First-principles data

* Ag3Zn (P6_3/mmc, #194): vdW-DF-C09 cell volume V 126.9 Å³, number of atoms in the cell 8, volume per atom 15.86 Å³
* Ni5Ta (F-43m, #216): DFT-PBEsol conventional cell volume (Z = 4) 274.8 Å³
* IF3 (Cmc21): DFT (LDA) (remark: doubtful) conventional cell volume 248.8 Å³, number of formula units Z 4
* zinc-blende MgSe (F-43m): r²SCAN+rVV10 conventional cell volume 208.3 Å³, number of atoms in the cell 8